DFT results

Within r2SCAN meta-GGA, Hf₂RhCu₃ in P4mm, No. 99 is found to have a plasma frequency of 3.11 eV, a rms Fermi velocity of 3.92 ×10⁵ m/s, a resistivity times mean free path of 21.4 ×10⁻¹⁶ Ω m², a lowest plasma frequency of 1.28 eV, a highest plasma frequency of 3.70 eV and a resistivity times mean free path along best axis of 14.9 ×10⁻¹⁶ Ω m². Within r2SCAN meta-GGA, W2Fe3P in P63/mmc is found to have an energy of formation of -0.1 eV per atom. As_{Te} in β-tellurium(VI) oxide was studied in DD-RSH-CAM, where its transition level above valence band (0/-1) equals 2.21 eV and its transition level below conduction band (0/-1) equals 1.85 eV. Within r2SCAN meta-GGA, TaCuZn in I4mm, No. 107 (remark: metallic, and in good metals electrons carry most of the heat) is found to have a bulk over shear modulus of 2.22, a longitudinal sound speed of 4.70 km/s, a transverse sound speed of 2.49 km/s, a mean sound speed of 2.79 km/s, a Debye temperature of 342 K and a minimum lattice thermal conductivity of 0.91 W/(m K). NbRhSi in Pnma, No. 62 was studied in r2SCAN meta-GGA, where its density equals 8.47 g/cm³, its energy above competing phases equals -151 meV/atom, its cohesive energy equals 6.43 eV/atom and its states at Fermi level equals 0.19 per eV per atom. Ti₁₉Ge₄N₁₆ in R3̄m, No. 166 was studied in a learned potential, on slabs that it relaxed and DFT didn't, where its mean surface energy of the equilibrium shape, from slabs that a learned potential relaxed and DFT didn't equals 1.98 J/m², its share of the equilibrium shape on its main form of face, from slabs that a learned potential relaxed and DFT didn't equals 41 %, its flatness of the equilibrium shape, from slabs that a learned potential relaxed and DFT didn't equals 1.9, its elongation of the equilibrium shape, from slabs that a learned potential relaxed and DFT didn't equals 1 and its sphericity of the equilibrium shape, from slabs that a learned potential relaxed and DFT didn't equals 0.87. Within r2SCAN + spin-orbit coupling, Ag₃CoF₆ in Immm, No. 71 is found to have a valence spin splitting of 0.00 meV, a valence spin splitting coefficient α of 0.00 eV Å, a conduction spin splitting of 0.00 meV and a conduction spin splitting coefficient α of 0.00 eV Å. P_{Si} in tetragonal silicon(IV) sulfide was studied in r2SCAN with HSE06 band edges, where its transition level above valence band (+1/0) equals 2.66 eV, its transition level below conduction band (+1/0) equals 1.55 eV, its transition level above valence band (0/-1) equals 2.69 eV and its transition level below conduction band (0/-1) equals 1.51 eV. Within r2SCAN + spin-orbit coupling, holes in Ba₂SrO₃ in Immm, No. 71 is found to have a Seebeck coefficient at 600 K (doping 1e+18 per cm³) of 759 μV/K, a Seebeck coefficient at 600 K (doping 1e+19 per cm³) of 561 μV/K, a Seebeck coefficient at 600 K (doping 1e+20 per cm³) of 363 μV/K and a Seebeck coefficient at 600 K (doping 1e+21 per cm³) of 165 μV/K. RbAu₂Tl₂ in C2/m, No. 12 was studied in r2SCAN meta-GGA, where its calculated band gap with spin-orbit coupling equals 0.00 eV. Tm(SeO3)F in P21/c was studied in r2SCAN meta-GGA, where its electrons per atom (filled shells, F 2p) equals 5.6 and its band centre from the valence band top (filled shells, F 2p) equals -3.52 eV. NdCuW₂O₈ in P1̄, No. 2 was studied in r2SCAN + spin-orbit coupling (remark: The undoped crystal's own electrons and holes change the coefficient by 10 μV/K or more up to 10¹⁸ per cm³ at 900 K, and the second set's often at heavier doping and lower temperature too. Those values hang on the gap, and on giving electrons and holes the same relaxation time. r2SCAN usually makes a gap too narrow. In the DFT code and without spin-orbit coupling, HSE06 gives these bands a gap of 2.52 eV), where its undoped conductivity over relaxation time (900 K) equals 0.0016 ×10¹⁸ per Ω m s. Agᵢ in silver tantalate in R3̄c, No. 167 (chemical potentials set by the host's decomposition products) was studied in r2SCAN with HSE06 band edges, where its formation energy with Fermi level in mid gap equals 3.34 eV. Within r2SCAN meta-GGA, Ti₆Mn₅Co in Immm, No. 71 is found to have a field gradient Vzz (Co) of 0.50 ×10²¹ V/m², a field gradient's asymmetry (Co) of 0.62, a quadrupole coupling size (Co) of 5.08 MHz and a highest NQR line (Co) of 1.04 MHz. Si on Zn's site in Zn2Si2AsP3 in C2 was studied in HSE06 hybrid DFT, where its transition level above valence band (+2/+1) equals 1.31 eV, its transition level below conduction band (+2/+1) equals 0.59 eV, its transition level above valence band (+1/0) equals 1.63 eV and its transition level below conduction band (+1/0) equals 0.27 eV. Within r2SCAN+rVV10, CsAuSe in Cmcm, No. 63 is found to have an electron mass (along c) of 0.29 m_e, an electron mass (along b) of 0.30 m_e and an electron mass (along a) of 1.1 m_e. Sc₃ZrSn₂ in P4̄m2, No. 115 was studied in r2SCAN meta-GGA, where its lattice constant a equals 4.262 Å and its lattice constant c equals 7.845 Å. Fe₂Cu₄Al₅In₃ in C2, No. 5 was studied in r2SCAN meta-GGA, where its density of states within about 0.4 eV of the Fermi level equals 0.323 states/eV per atom, its spin polarisation near the Fermi level equals -29.59 % and its largest spin moment on one atom equals 1.714 μB. Within r2SCAN meta-GGA, gamma-CuTi-type TiAg (uniaxial [110] strain of +2.4%, laterally clamped) is found to have a lowest optical phonon at the zone centre (negative if imaginary) of 86.02 cm⁻¹. LaAuZnSb2 in P3m1 was studied in HSE06 hybrid DFT, where its lowest optical phonon at the zone centre (negative if imaginary) equals 55.93 cm⁻¹. Within DFT (PBEsol), SbBPAs in Pmm2, No. 25 is found to have a lowest optical phonon at the zone centre (negative if imaginary) of 79.94 cm⁻¹. Within HSE06 + spin-orbit coupling, electrons as charge carriers in LaAsS in Pnma, No. 62 is found to have a highest power factor over relaxation time (with a coefficient of at least 100 microvolt per K, 600 K) of 17 ×10¹⁰ W/(m K² s) and a highest power factor over relaxation time (with a coefficient of at least 100 microvolt per K, 900 K) of 32 ×10¹⁰ W/(m K² s). CaNiSi₂ in Cmcm, No. 63 was studied in r2SCAN meta-GGA, where its field gradient Vzz (Ca) equals 1.54 ×10²¹ V/m², its field gradient's asymmetry (Ca) equals 0.35, its quadrupole coupling size (Ca) equals 1.52 MHz, its highest NQR line (Ca) equals 0.322 MHz, its field gradient Vzz (Ni) equals 1.93 ×10²¹ V/m² and its field gradient's asymmetry (Ni) equals 0.88. TlSrLaCl₆ in P3̄1c, No. 163 was studied in r2SCAN+rVV10, where its volume equals 34 Å³ per atom.